First-principles data

formula, space group, case, method, remark, E_surf [J/m2]
AcCuTe2, P21/c, (111) surface, r2SCAN+rVV10, -, 0.5
tetragonal TaAl, "P4/mmm, no. 123", (101)-oriented surface, r2SCAN, -, 2.0
GaGe2Sb, I-42d, (111) surface, r2SCAN+rVV10, -, 0.9
cubic TiIrCuAl, "F-43m, no. 216", "(110)-oriented surface, film 10.7 angstroms in thickness", rMS-RPBEl, doubtful: it includes the strain energy of another functional's geometry, 1.9